Within PBEsol, SrB<sub>2</sub>PtO<sub>6</sub> [R-3] ((11-20) plane strained biaxially by +1%) is found to have a lowest zone-center optical phonon frequency (negative if imaginary) of 113.6 1/cm, an average electronic part of the relative permittivity of 4.488 and a long-wavelength index of refraction (isotropic average) of 2.119.

Within PET-OMAD-S (machine-learned potential), Cu2InGaSe2Te2 [C2] (+3% biaxial strain in the (001) plane, other dimensions held) is found to have a lowest zone-center optical phonon frequency (negative if imaginary) of 55.42 1/cm.

Within PBEsol, Au<sub>4</sub>Ti [I4/mmm] is found to have a lowest zone-center optical phonon frequency (negative if imaginary) of -34.61 1/cm.

Within r2SCAN, W<sub>2</sub>NbC [Cmcm] is found to have a lowest zone-center optical phonon frequency (negative if imaginary) of -31.20 1/cm.

Within MACE-MPA-0 (machine-learned potential), ordered Rh<sub>2</sub>Ga<sub>0.5</sub>Al<sub>0.5</sub>Sn [Pmmm] is found to have a lowest zone-center optical phonon frequency (negative if imaginary) of 51.79 1/cm.

Within r2SCAN, SnVZr [I4/mmm] is found to have a lowest zone-center optical phonon frequency (negative if imaginary) of 94.31 1/cm.

HfSn2O6 [P-31m] (+2.4% uniaxial strain along [0001], other dimensions held) was studied in PET-MAD-S 1.6+D3(BJ) (machine-learned potential), where its lowest zone-center optical phonon frequency (negative if imaginary) equals 105.0 1/cm.

Within MEAM (force field), delta-Al3Ni2 [P-3m1] (-3% uniaxial strain along [11-20]) is found to have a lowest zone-center optical phonon frequency (negative if imaginary) of 201.8 1/cm.

Sn<sub>2</sub>Ni<sub>2</sub>ScLa [P-3m1] (external pressure of 3 GPa) was studied in LDA, where its lowest zone-center optical phonon frequency (negative if imaginary) equals 93.02 1/cm.

ordered Sn<sub>0.5</sub>Ge<sub>0.2</sub>Si<sub>0.3</sub> [Imm2] was studied in PET-MAD-S 1.6 (machine-learned potential), where its lowest zone-center optical phonon frequency (negative if imaginary) equals 34.78 1/cm.

Within r2SCAN, Hg<sub>2</sub>Cd<sub>4</sub>S<sub>3</sub>TeSe<sub>2</sub> [Cm] ((001) plane strained biaxially by -3.6%) is found to have a lowest zone-center optical phonon frequency (negative if imaginary) of 15.25 1/cm.

Zn<sub>5</sub>MgTe<sub>6</sub> [P3m1] was studied in MACE-MPA-0 (machine-learned potential), where its lowest zone-center optical phonon frequency (negative if imaginary) equals 23.31 1/cm.